{"formula": "Ca2Pm3Tl4", "sg": "P-3m1", "xc": "DFT-r2SCAN", "volume of the unit cell (Z = 1) [Å³]": 267.7}
{"formula": "YZn2SbO6", "sg": "R3", "xc": "DFT-HSE06", "volume of the unit cell (hexagonal axes) [Å³]": 357.3, "number of formula units Z": 3}